Computed values

formula & space group & functional & remark & result \\
\hline
tetragonal Ni$_{2}$BiBr & #115 & DFT (PBE) & - & unit-cell volume 89.48 Å³; number of atoms in the cell 4; volume per atom 22.37 Å³ \\
hexagonal ordered AlSe$_{0.5}$S$_{0.5}$ & #187 & PET-OMAD-S+D3(BJ) (machine-learned potential) & - & unit cell volume (8 atoms) 175.4 Å³ \\
hexagonal Ni$_{2}$In & - & DFT (PBEsol) & - & volume of the unit cell 80.79 Å³; number of formula units Z 2 \\
hexagonal YPtAl & #189 & DFT (PBEsol) & - & volume of the unit cell (9 atoms) 173.0 Å³ \\
tetragonal TaNb$_{2}$PO$_{10}$ & #99 & SevenNet-l3i5 (machine-learned potential) & - & cell volume V 239.5 Å³; number of atoms in the cell 14 \\
rhombohedral Co$_{3}$AgCu$_{2}$Au$_{2}$ & #160 & EAM (force field) & - & unit cell volume (hexagonal axes, Z = 3) 322.6 Å³ \\
orthorhombic CsPbBr3 & Pnma & rev-vdW-DF2 & it relaxed far from the starting structure & cell volume (Z = 4) 791.4 Å³ \\
tetragonal Nb$_{2}$RuSi$_{2}$ & #127 & DFT (PBEsol) & - & volume of the unit cell (10 atoms) 149.2 Å³; volume per atom 14.92 Å³ \\
tetragonal Pb$_{9}$SnBi$_{2}$ & #123 & PET-OMat-S (machine-learned potential) & - & conventional cell volume (Z = 1) 382.5 Å³ \\
orthorhombic ThSc$_{2}$ & #63 & DFT (r2SCAN) & - & volume of the unit cell (Z = 4) 329.5 Å³ \\
rhombohedral Sc$_{4}$TiTaMo$_{4}$C$_{10}$ & #160 & DFT (r2SCAN) & - & unit cell volume (hexagonal axes) 659.4 Å³; number of formula units Z 3 \\
monoclinic CsGaThS$_{4}$ & #11 & r2SCAN+rVV10 & - & unit cell volume 387.4 Å³; number of formula units Z 2; volume per atom 27.67 Å³ \\